DFT results

r2SCAN+rVV10 predicts that Tl$_{2}$NpBr$_{8}$ (C2/m) has a total spin moment of 0.00 μB per formula unit.